DFT results

Within r²SCAN, trigonal Li₃LuSb₂ (P-3m1) is found to have a calculated minimum vertical gap between the valence and conduction bands of 1.19 eV.
orthorhombic AlCsPoTe (Fmmm) was studied in HSEsol, where its V/N equals 37.2 Å³ per atom.
Within r²SCAN, CaAl2Si2-type As₂BaCd₂ (P-3m1) is found to have an ε_inf of 11.83, a lowest optical phonon frequency at Γ of 57 1/cm and a wavenumber of the highest vibrational mode at the Brillouin zone center with TO–LO splitting of 189 1/cm.
Within PBEsol+DMFT at 600 K with a fixed double counting, paramagnetic, tetragonal CrRh₆V (P4/mmm) (double counting: fixed, kelvin: 600) is found to have an energy gap from paramagnetic DMFT of 0.0 eV, a DMFT persistent local moment of 2.2 μB and an instantaneous local moment from dynamical mean-field theory of 2.92 μB.
pyrite-type osmium diselenide was studied in r²SCAN, where its mass density equals 10.84 g/cc, its E_coh equals 4.66 eV atom⁻¹ and its density of states at the Fermi level equals 0.018 per eV per atom. In the lab, OsSe2 (Pa-3) shows a cohesive energy of 4.42 eV per atom (heats of formation).
LiSbS2 (Fdd2) was studied in rev-vdW-DF2, where its enthalpy of formation equals -0.74 eV atom⁻¹.
Within r²SCAN, tetragonal PtRuSi₂Ti (I-4m2) is found to have an elastic constant C33 of 354.5 GPa, an elastic constant C44 of 43.04 GPa, a ħω_p (directional average) of 4.402 eV, a free-carrier plasma energy in the ab plane of 3.838 eV, a Drude plasma energy ħω_p along the c axis of 5.354 eV and an orientationally averaged ρλ figure of merit of 12.70 10⁻¹⁶ Ω m².
orthorhombic K₂P₂Pd (Cmcm) was studied in r2SCAN+rVV10, where its magnetic moment per atom equals 0.13 μB/atom.